DFT-r2SCAN run on cubic TiV₂Rh [F4̄3m] finished: unit cell volume = 226.4 Å³, number of atoms in the cell = 16